C1 N4 Si2 [Aea2, No. 41] by r2SCAN+rVV10 -> unit cell volume (Z = 4) 366.5 Å³
Hf2 K1 Te6 Y1 [Amm2, No. 38] by GGA-PBEsol -> unit cell volume (Z = 2) 699.7 Å³
Ba1 Pt1 Zn1 [P63/mmc, No. 194] by r²SCAN -> unit cell volume (Z = 2) 156.4 Å³
Hf3 O1 Pb1 [Cmcm, No. 63] by r²SCAN -> unit cell volume 361.2 Å³, number of formula units Z 4
I1 O8 Rb1 Se2 [C2/m, No. 12] by r²SCAN -> unit cell volume 404.9 Å³, number of atoms in the cell 24
Mg1 O3 V1 [Cmcm, No. 63] by r2SCAN+U -> unit cell volume (20 atoms) 277.8 Å³
LiAgGa2O4 [Pc] by HSE -> unit cell volume (16 atoms) 198.6 Å³
Al2 Ca1 S4 [R-3m, No. 166] by PET-OMAD-S+D3(BJ) (machine-learned potential) -> unit cell volume (hexagonal axes) 440.6 Å³, number of atoms in the cell 21
Cd1 Hg1 S2 [P3m1, No. 156] by GGA-PBEsol -> unit cell volume (12 atoms) 301.4 Å³, volume per atom 25.12 Å³
SnSi2Ge3 [Cc] by GFN1-xTB (tight binding) -> unit cell volume 585.7 Å³, number of formula units Z 4
Bi3 In1 Se6 [R3m, No. 160] by r2SCAN+rVV10 -> unit cell volume (hexagonal axes) 845.7 Å³, number of atoms in the cell 30
Ti2Sn3S5Se5 [P3m1] by DFT-LDA -> unit cell volume (15 atoms) 327.1 Å³, volume per atom 21.80 Å³
As2 O6 Sr1 [P63/mcm, No. 193] by HSE -> unit cell volume 222.9 Å³, number of atoms in the cell 18
I3 In1 K1 [R3, No. 146] by DFT-LDA -> unit cell volume (hexagonal axes) 1205 Å³, number of atoms in the cell 30
Bi1 Mg1 Zr1 [P4/nmm, No. 129] by r2SCAN+rVV10 -> unit cell volume (6 atoms) 144.9 Å³
SrRhP [P63/mmc] by GGA-PBEsol -> unit cell volume 125.5 Å³, number of atoms in the cell 6
B1 InN by DFT-LDA -> unit cell volume (8 atoms) 97.36 Å³, volume per atom 12.17 Å³
CsRbMnF5 [Pmmm] by r²SCAN -> unit cell volume (8 atoms) 161.0 Å³, volume per atom 20.13 Å³
BaMgPdAg [R3m] by r²SCAN -> unit cell volume (hexagonal axes, Z = 3) 321.5 Å³
Au1 Ir3 O8 [Cmmm, No. 65] by r²SCAN -> unit cell volume (24 atoms) 264.0 Å³
EuCa3Zn2 [P4mm] by GGA-PBEsol -> unit cell volume 174.2 Å³, number of formula units Z 1
LiNi4Au2Cd [Pmmm] by DFT-LDA -> unit cell volume 103.5 Å³, number of formula units Z 1
F1 Nb1 O1 [R3m, No. 160] by GGA-PBE -> unit cell volume (hexagonal axes, Z = 3) 123.9 Å³, volume per atom 13.77 Å³
Al2 As2 Ga2 In1 P3 [Cm, No. 8] by GFN1-xTB (tight binding) -> unit cell volume (20 atoms) 454.0 Å³